Simulation summary

SrCrSeO$_{6}$ in C2 by r²SCAN → band gap pressure coefficient -2.4 meV/GPa, calculated bandgap volume deformation potential α$_{V}$ 0.26 eV, calculated a$_{V}$ (lowest direct gap) 0.28 eV, normalized volume derivative of the magnetic moment, (V/M)(dM/dV) 0.25, bulk modulus B 106 GPa
ferroelectric orthorhombic HfO$_{2}$, magnesium–scandium defect pair (Mg$_{Hf}$–Sc$_{Hf}$) by r²SCAN (remark: the host may rearrange around Mg_Hf–Sc_Hf(+1)) → (+1/0) defect level above the top of the valence band -0.16 eV